First-principles data

1. cubic CaIr4Sb12 in Im-3, #204: r2SCAN meta-GGA energy above hull 73 meV/atom, cohesive energy 4.01 eV/atom, states at Fermi level 0.25 per eV per atom, unenhanced Sommerfeld coefficient 10.0 mJ/(mol K²), density 9.07 g/cm³, formation energy with spin-orbit coupling -0.407 eV/atom
2. monoclinic LiCeO2 in P21/c, #14: r²SCAN+U isochoric heat capacity (50 K) 12.0 J/(mol K), isochoric heat capacity (100 K) 34.8 J/(mol K), isochoric heat capacity (200 K) 67.2 J/(mol K), isochoric heat capacity (298 K) 81.6 J/(mol K), isochoric heat capacity (600 K) 94.4 J/(mol K), isochoric heat capacity (1000 K) 98.0 J/(mol K)
3. monoclinic Pd4Pt5Ag2 in C2/m, #12: r2SCAN meta-GGA energy above hull 59 meV/atom, cohesive energy 4.59 eV/atom, states at Fermi level 1.13 per eV per atom, unenhanced Sommerfeld coefficient 29.3 mJ/(mol K²), density 15.57 g/cm³, formation energy with spin-orbit coupling 0.004 eV/atom
4. tetragonal VCr2CoRh4 in I4/mmm, #139: PBEsol+DMFT electronic heat capacity coefficient γ 64.392 mJ/(mol K²)
5. rhombohedral SrZn3Sb3 in R-3, #148: r²SCAN+rVV10 energy above hull 71 meV/atom, cohesive energy 2.57 eV/atom, states at Fermi level 0.31 per eV per atom, unenhanced Sommerfeld coefficient 5.11 mJ/(mol K²), density 5.60 g/cm³, formation energy with spin-orbit coupling -0.372 eV/atom
6. orthorhombic K2ZnTe2 in Ibam, #72: r²SCAN+rVV10, harmonic, at constant volume harmonic heat capacity at 298 K by r2SCAN 122.0 J/(mol K)
7. triclinic ZnVO3 in P-1, #2: r²SCAN+U vibrational entropy (50 K) 5.0 J/(mol K), vibrational entropy (100 K) 21.0 J/(mol K), vibrational entropy (200 K) 58.0 J/(mol K), vibrational entropy (298 K) 91.5 J/(mol K), vibrational entropy (600 K) 165.5 J/(mol K), vibrational entropy (1000 K) 226.5 J/(mol K)
8. amorphous As38Ge31Se31: r²SCAN+rVV10 (remark: a learned potential made the glass) vibrational entropy at 300 K 4.58 k_B per atom, zero-point energy 28.6 meV/atom
9. (0001) rhombohedral Sc4Ir2Rh surface in R-3m, #166, t_film = 14.6 Å: PBEsol+DMFT electronic heat capacity coefficient γ 10.115 mJ/(mol K²)
10. rhombohedral Zn2RuGa3 in R-3m, #166: PBEsol+DMFT electronic heat capacity coefficient γ 3.588 mJ/(mol K²)
11. tetragonal YTi2InC in P4/mmm, #123: PBEsol+DMFT electronic heat capacity coefficient γ 13.500 mJ/(mol K²)
12. AgAu5 in Cm: r2SCAN meta-GGA energy above hull 15 meV/atom, cohesive energy 3.36 eV/atom, states at Fermi level 0.28 per eV per atom, unenhanced Sommerfeld coefficient 3.96 mJ/(mol K²), density 17.25 g/cm³, formation energy with spin-orbit coupling -0.023 eV/atom
13. tetragonal Ba2IrCuN in P4/mmm, #123: r²SCAN+rVV10 energy above hull 36 meV/atom, cohesive energy 4.62 eV/atom, states at Fermi level 0.37 per eV per atom, unenhanced Sommerfeld coefficient 4.40 mJ/(mol K²), density 7.43 g/cm³, formation energy with spin-orbit coupling -0.420 eV/atom
14. Heusler TaCo2Al, (110) plane strained biaxially by +2%, remaining dimensions unchanged: PBEsol+DMFT electronic heat capacity coefficient γ 21.404 mJ/(mol K²)
15. (110) tetragonal NbNi2Al surface in P4/mmm, #123, t_film = 9.8 Å: PBEsol+DMFT electronic heat capacity coefficient γ 9.000 mJ/(mol K²)
16. tetragonal Sr3SbSe4 in I4/mmm, #139: r²SCAN+rVV10 energy above hull 102 meV/atom, cohesive energy 4.18 eV/atom, states at Fermi level 0.11 per eV per atom, unenhanced Sommerfeld coefficient 2.08 mJ/(mol K²), density 4.92 g/cm³, formation energy with spin-orbit coupling -1.752 eV/atom